FeCo (Pm-3m, no. 221)
functional: GGA-PBE
remark: doubtful: the cells may differ in a second way, such as a distortion that only some of them made, so their differences needn't come from the stated change
total spin moment: 4.41 μB per formula unit

SnSi2O5 (P2_1/c, no. 14)
functional: r2SCAN+rVV10
total spin moment: 0.00 μB per formula unit

AgCaF5 (P2_1/c, no. 14)
functional: r²SCAN
total spin moment: 0.00 μB per formula unit

Mo2NbCsTe3 (P2_1/m, no. 11)
functional: r2SCAN+rVV10
total spin moment: 0.00 μB per formula unit

FeSbO4 (Cmmm)
functional: HSE
remark: other calculations of this phase find no net moment
total spin moment: 5.00 μB per formula unit

Ta3Bi7O18 (P1, no. 1)
functional: r²SCAN
total spin moment: 0.00 μB per formula unit

TiCa2GeO6 (P2_1/c, no. 14)
functional: HSE
total spin moment: 0.00 μB per formula unit

Sn3Pd13Ni4 (P4/mmm, no. 123)
functional: r²SCAN
remark: the magnetic order is undecided
total spin moment: 0.00 μB per formula unit